Simulation summary

Task: estimate the r2SCAN result for Pt6RhMo2 (space group C2/m).
Answer: bulk elastic modulus 286 GPa

Q: What does HSE06 give for amorphous Si60Y40 oxide (remark: a learned potential made the glass)?
A: The calculated Eg (with band tails) is 5.788 eV.

Q: What does PBEsol give for Cu4K4SeS3 (space group Imm2)?
A: The hole effective mass mh* harmonically averaged over directions is 0.211 m₀, the GH is 28.02 GPa, the isotropic Young's modulus in the Voigt–Reuss–Hill (VRH) scheme is 69.80 GPa, the maximum phonon frequency at Γ (simulation cell) is 324.8 cm⁻¹, the E_mix (ref. KCuSe and KCuS, both P63/mmc) is 4.356 meV/atom and the Poisson's ratio (Voigt–Reuss–Hill average) is 0.245.

Task: estimate the optB88-vdW result for Cd3Ir2 (space group P-3m1).
Answer: mean atomic volume 20 Å³/atom

Task: estimate the r²SCAN+rVV10 result for Ga3Zr10Sb3 (space group P-62m).
Answer: crystal density 7.27 g cm⁻³, formation energy with respect to competing phases 21 meV/atom, atomization energy per atom 5.55 eV per atom and total density of states (TDOS) at EF 0.46 per eV per atom

Task: estimate the r²SCAN+U result for CrNb2O6 (space group C2/m).
Answer: T_ord (mean field) 54 K and Weiss temperature 46 K

Task: estimate the LDA result for C10H2F2O2S2 (space group C2/c).
Answer: hole effective mass mh* harmonically averaged over directions 4.867 m₀

Task: estimate the r²SCAN+rVV10 with HSE06 band edges result for V on Hg's site in HgBeTe2 (space group I-42d) (remark: further charges may be stable).
Answer: trap level Et − Ev (+1/0) 0.56 eV, trap depth Ec − Et (+1/0) 1.35 eV, trap level Et − Ev (0/−1) 1.78 eV and trap depth Ec − Et (0/−1) 0.13 eV

Task: estimate the HSE06 result for a Sc_Mg center in MgO.
Answer: trap level Et − Ev (+1/0) 6.27 eV and trap depth Ec − Et (+1/0) 0.27 eV

Task: estimate the HISS result for a sheet of InGeS3.
Answer: electron affinity χ 4.2 eV

Q: What does r2SCAN give for AlCuNiLa (space group R3m)?
A: The main component Vzz of the EFG tensor at Al is 3.77 ×10²¹ V/m², the ηQ(Al) is 0.00, the absolute value of the nuclear quadrupole coupling constant of aluminum is 13.3 MHz and the maximum aluminum nuclear quadrupole resonance (NQR) frequency is 4.00 MHz.

Q: What does r²SCAN+rVV10 give for C14H12N4O3 (space group P-1)?
A: The shear modulus μ is 4.8 GPa, the E is 13.0 GPa, the Poisson's ratio σ is 0.35, the crystal density is 1.57 g cm⁻³, the bulk modulus under hydrostatic loading is 13.8 GPa and the universal anisotropy index A^U is 5.5.